Computed values

We ran r2SCAN on TaVPd4 (Pmmm) and found that its energy above hull is 29 meV/atom, its cohesive energy is 5.22 eV/atom, its states at Fermi level is 0.60 per eV per atom, its unenhanced Sommerfeld coefficient is 8.40 mJ/(mol K²), its density is 12.11 g/cm³ and its formation energy with spin-orbit coupling is -0.377 eV/atom.
We ran r2SCAN on rhombohedral F12GeRb6 (#148) and found that its energy above hull is 79 meV/atom, its cohesive energy is 3.59 eV/atom, its states at Fermi level is 0.72 per eV per atom, its unenhanced Sommerfeld coefficient is 32.1 mJ/(mol K²) and its density is 3.35 g/cm³.
We ran PBEsol+DMFT on A15 SiV3 (#223) and found that its electronic heat capacity coefficient γ is 24.824 mJ/(mol K²). Experimentally, it has a Sommerfeld coefficient of 55.2 mJ/(mol K²) (A15, normal state extrapolated to 0 K, specific heat).
When orthorhombic BiFeLa3 (#38) is calculated with r2SCAN+rVV10, the energy above hull is 126 meV/atom, the cohesive energy is 4.46 eV/atom, the states at Fermi level is 0.64 per eV per atom, the unenhanced Sommerfeld coefficient is 7.55 mJ/(mol K²), the density is 7.56 g/cm³ and the formation energy with spin-orbit coupling is -0.422 eV/atom.
When BiMnS2Cl (Pnma) is calculated with r2SCAN, the vibrational entropy (50 K) is 26.5 J/(mol K), the vibrational entropy (100 K) is 68.5 J/(mol K), the vibrational entropy (200 K) is 135.5 J/(mol K), the vibrational entropy (298 K) is 181.0 J/(mol K), the vibrational entropy (600 K) is 265.5 J/(mol K) and the vibrational entropy (1000 K) is 328.5 J/(mol K).
When Fe2Pd8Cu (C2/m) is calculated with r2SCAN, the energy above hull is 27 meV/atom, the cohesive energy is 4.31 eV/atom, the states at Fermi level is 0.61 per eV per atom, the unenhanced Sommerfeld coefficient is 15.8 mJ/(mol K²) and the density is 10.83 g/cm³.
When CPbZr2 MAX phase is calculated with r2SCAN, the energy above hull is 0.0 meV/atom, the cohesive energy is 6.25 eV/atom, the states at Fermi level is 0.41 per eV per atom, the unenhanced Sommerfeld coefficient is 3.88 mJ/(mol K²), the density is 8.93 g/cm³ and the formation energy with spin-orbit coupling is -0.801 eV/atom. In the lab, it shows a density of 9.2 g/cm³ (M2AX (211 MAX phase), theoretical density from lattice parameters).
We ran r2SCAN on orthorhombic In2NbTi3 (#65) and found that its energy above hull is 0.0 meV/atom, its cohesive energy is 4.44 eV/atom, its states at Fermi level is 0.56 per eV per atom, its unenhanced Sommerfeld coefficient is 7.92 mJ/(mol K²) and its density is 7.01 g/cm³.
We ran PBEsol+DMFT on the (100) surface of Co7Ga3 (C2/m) (11.3 Å film) (remark: doubtful: the cells may differ in a second way, such as a distortion that only some of them made, so their differences needn't come from the stated change) and found that its electronic heat capacity coefficient γ is 142.8 mJ/(mol K²).
When monoclinic CCoPdY2 (#12) is calculated with PBEsol+DMFT, the electronic heat capacity coefficient γ is 7.500 mJ/(mol K²).
When rhombohedral AlAsInP (#160) is calculated with r2SCAN, the lowest optical phonon at the zone centre (negative if imaginary) is 65.07 cm⁻¹, the mean linear thermal expansion coefficient at 300 K is 4.809 10⁻⁶/K, the thermal expansion coefficient across the c axis at 300 K is 4.789 10⁻⁶/K, the thermal expansion coefficient along the c axis at 300 K is 4.850 10⁻⁶/K, the mean Grüneisen parameter at 300 K is 0.683 and the heat capacity at constant pressure at 300 K is 89.20 J/(mol K).
We ran PBEsol+DMFT on hexagonal Mg2O8V3 (#186) (fixed Mg2Mo3O8 cell) and found that its electronic heat capacity coefficient γ is 63.80 mJ/(mol K²).
When monoclinic Mn4Ti5 (#12) (double counting: fixed, bands: pbesol, kelvin: 600) is calculated with PBEsol+DMFT at 600 K with a fixed double counting, the magnetic ions' share of the states at the poorer edge of the gap by DMFT, taken as 0 if there is no gap or a wide band sets it is 0.00 % and the electronic heat capacity coefficient by DMFT is 40.5 mJ/(mol K²).
We ran PBEsol+DMFT on tetragonal TaTi (#129) (-3% (100) biaxial strain) and found that its electronic heat capacity coefficient γ is 10.972 mJ/(mol K²).
When the (100) surface of VRhAs (Pnma) (9.1 Å film) is calculated with PBEsol+DMFT, the electronic heat capacity coefficient γ is 5.952 mJ/(mol K²).
We ran PBEsol on monoclinic AlBP2 (#8) and found that its mean linear thermal expansion coefficient at 300 K is 2.684 10⁻⁶/K, its mean Grüneisen parameter at 300 K is 0.456, its heat capacity at constant pressure at 300 K is 74.16 J/(mol K) and its entropy at 298.15 K is 66.64 J/(mol K).
We ran r2SCAN on monoclinic AgGe2Na5S7 (#15) and found that its isochoric heat capacity (50 K) is 117 J/(mol K), its isochoric heat capacity (100 K) is 228 J/(mol K), its isochoric heat capacity (200 K) is 316 J/(mol K), its isochoric heat capacity (298 K) is 345 J/(mol K), its isochoric heat capacity (600 K) is 366 J/(mol K) and its isochoric heat capacity (1000 K) is 372 J/(mol K).
We ran r2SCAN on monoclinic Ag3Ga9Sr (#12) and found that its energy above hull is 114 meV/atom, its cohesive energy is 2.84 eV/atom, its states at Fermi level is 0.31 per eV per atom, its unenhanced Sommerfeld coefficient is 9.6 mJ/(mol K²) and its density is 7.03 g/cm³.
We ran PBEsol+DMFT on orthorhombic CuPdTi4 (#65) and found that its electronic heat capacity coefficient γ is 9.246 mJ/(mol K²).
When Sr2Rh2Ge (Fdd2) is calculated with r2SCAN, the energy above hull is 0.0 meV/atom, the cohesive energy is 4.27 eV/atom, the states at Fermi level is 0.42 per eV per atom, the unenhanced Sommerfeld coefficient is 4.95 mJ/(mol K²) and the density is 6.49 g/cm³.
We ran r2SCAN on monoclinic NiPt3V (#15) and found that its energy above hull is 47 meV/atom, its cohesive energy is 5.67 eV/atom, its states at Fermi level is 1.04 per eV per atom, its unenhanced Sommerfeld coefficient is 12.30 mJ/(mol K²), its density is 16.52 g/cm³ and its formation energy with spin-orbit coupling is -0.384 eV/atom.
We ran r2SCAN+rVV10 on CaInBi2 (P4/mmm) and found that its energy above hull is 101 meV/atom, its cohesive energy is 2.91 eV/atom, its states at Fermi level is 0.48 per eV per atom, its unenhanced Sommerfeld coefficient is 4.52 mJ/(mol K²), its density is 7.96 g/cm³ and its formation energy with spin-orbit coupling is -0.432 eV/atom.
We ran r2SCAN on monoclinic CaFeN2Yb (#12) and found that its energy above hull is 91 meV/atom, its cohesive energy is 4.65 eV/atom, its states at Fermi level is 0.68 per eV per atom, its unenhanced Sommerfeld coefficient is 8.05 mJ/(mol K²), its density is 6.57 g/cm³ and its formation energy with spin-orbit coupling is -1.000 eV/atom.
When C15 Al2Sr is calculated with r2SCAN, the energy above hull is 16 meV/atom, the cohesive energy is 3.28 eV/atom, the states at Fermi level is 0.44 per eV per atom, the unenhanced Sommerfeld coefficient is 3.15 mJ/(mol K²) and the density is 3.33 g/cm³. Experiment gives Al2Sr (orthorhombic, Imma) a density of 3.12 g/cm³.
When tetragonal AgCa2NRu (#123) is calculated with r2SCAN, the energy above hull is 65 meV/atom, the cohesive energy is 4.13 eV/atom, the states at Fermi level is 0.39 per eV per atom, the unenhanced Sommerfeld coefficient is 4.55 mJ/(mol K²) and the density is 5.25 g/cm³.
We ran r2SCAN on tetragonal CaGe3Mg4 (#123) and found that its energy above hull is 37 meV/atom, its cohesive energy is 2.99 eV/atom, its states at Fermi level is 0.17 per eV per atom, its unenhanced Sommerfeld coefficient is 3.20 mJ/(mol K²) and its density is 3.37 g/cm³.
We ran r2SCAN on tetragonal Ca2Ge2In (#127) and found that its energy above hull is 28 meV/atom, its cohesive energy is 3.49 eV/atom, its states at Fermi level is 0.39 per eV per atom, its unenhanced Sommerfeld coefficient is 4.65 mJ/(mol K²) and its density is 4.71 g/cm³.
We ran r2SCAN+rVV10 on Y5Zn2Te2 (Cmce) and found that its energy above hull is 6 meV/atom, its cohesive energy is 4.23 eV/atom, its states at Fermi level is 0.63 per eV per atom, its unenhanced Sommerfeld coefficient is 13.32 mJ/(mol K²), its density is 5.80 g/cm³ and its formation energy with spin-orbit coupling is -0.886 eV/atom.
We ran r2SCAN on Pd2Cu4Au3 (C2/m) and found that its energy above hull is 19 meV/atom, its cohesive energy is 3.89 eV/atom, its states at Fermi level is 0.32 per eV per atom, its unenhanced Sommerfeld coefficient is 6.75 mJ/(mol K²), its density is 13.62 g/cm³ and its formation energy with spin-orbit coupling is -0.116 eV/atom.
We ran r2SCAN+rVV10 on amorphous HfO2-TiO2 (molar ratio 60:40) (remark: a learned potential made the glass) and found that its vibrational entropy at 300 K is 2.29 k_B per atom and its zero-point energy is 70.8 meV/atom.
We ran r2SCAN on Ca2GaIrO6 (P21/c) and found that its vibrational entropy (50 K) is 8 J/(mol K), its vibrational entropy (100 K) is 42 J/(mol K), its vibrational entropy (200 K) is 124 J/(mol K), its vibrational entropy (298 K) is 195 J/(mol K), its vibrational entropy (600 K) is 348 J/(mol K) and its vibrational entropy (1000 K) is 470 J/(mol K).
We ran r2SCAN on rhombohedral Au9BiSr2 (#166) and found that its energy above hull is 93 meV/atom, its cohesive energy is 3.44 eV/atom, its states at Fermi level is 0.22 per eV per atom, its unenhanced Sommerfeld coefficient is 6.2 mJ/(mol K²), its density is 13.77 g/cm³ and its formation energy with spin-orbit coupling is -0.384 eV/atom.